[r²SCAN+rVV10] monoclinic C₁₀H₈Cl₂O₃ [No. 9]: band gap pressure coefficient = -175 meV/GPa, theoretical hydrostatic deformation potential of the gap (dE_g/dlnV) = 2.25 eV, theoretical dE_g^dir/d ln V = 0.81 eV, hydrostatic bulk modulus = 12.9 GPa
[r2SCAN] tetragonal Zr₂AuZn [No. 139]: bulk modulus B = 116 GPa
[r²SCAN+rVV10] monoclinic Ba₄GeSI₂ [No. 10]: solar absorptance α_s (opaque) = 77 %, daylight transmittance of a 10 nm film = 65 %, bandwidth of hyperbolic dispersion = 0.00 eV, mean interband ε″ (800–2500 nm) = 3.8
[r²SCAN+rVV10] triclinic C₁₀H₄I₂O₃ [No. 2]: elastic stiffness C11 = 17.7 GPa, elastic stiffness C12 = 6.7 GPa, elastic stiffness C13 = 12.0 GPa, elastic stiffness C22 = 29.9 GPa, elastic stiffness C23 = 10.5 GPa, elastic stiffness C33 = 34.6 GPa
[r2SCAN] SrCu4In2 [I4/mcm], (310) surface (remark: on (310), C next to Sr, H to Cu and Sr): energy barrier for dissociating gaseous CH₄ on the surface (r²SCAN) = 0.963 eV, r2SCAN activation energy for dissociation of adsorbed CH₄ = 1.15 eV, r2SCAN TS energy for CH₄ dissociation relative to the gas-phase molecule and clean surface = 0.96 eV
[r²SCAN with HSE06 band edges] stannite-type copper cadmium tin sulfide, Sb_Sn center: trap level E_t − E_v (+/0) = 0.71 eV, trap depth E_c − E_t (+/0) = 0.35 eV
[r2SCAN] orthorhombic SrAg [No. 62]: shortest Ag–Ag distance = 2.89 Å, shortest Sr–Ag bond length = 3.33 Å
[r2SCAN] tetragonal Pd₇In [No. 139]: lowest zone-centre optic mode frequency (negative when imaginary) = 94.38 cm-1
[r²SCAN+rVV10] KAuHfTe3 [P21/m]: distance to the convex hull = 0.0 meV per atom, cohesive energy = 4.03 eV/atom, theoretical density = 7.41 g/cm3, formation energy with SOC = -0.862 eV/atom
[r2SCAN] orthorhombic Sc₂IrPtIn₄ [No. 38] (remark: metallic, and in good metals electrons carry most of the heat): B/G = 2.80, longitudinal sound velocity v_L = 3.94 km/s, v_t = 1.94 km/s, v_m = 2.18 km/s, Debye temperature θ_D = 237 K, κ_ph,min = 0.58 W/(m K)
[r²SCAN+rVV10] Rb2AcScS4 [P2/m]: m*_DOS (electrons) = 1.1 m_e, N_C (300 K) = 2.8e+19 cm^-3, energy separation to the next conduction band = 0.11 eV, effective mass of holes = 0.96 m_e, m_h* (DOS) = 1.2 m_e, valence-band effective DOS at 300 K = 3.5e+19 cm^-3
[r2SCAN] monoclinic tricalcium tungstate [No. 14]: elastic stiffness C44 = 74.2 GPa, elastic stiffness C55 = 62.4 GPa, elastic stiffness C66 = 72.9 GPa, elastic stiffness C15 = -0.4 GPa, elastic stiffness C25 = -16.4 GPa, elastic stiffness C35 = 20.3 GPa